Formula  Symmetry  Theory  Cell volume (Z = 2) [Å³]
Au$_4$Ba$_3$Pd$_4$Pt  P2, #3  PBEsol  498.5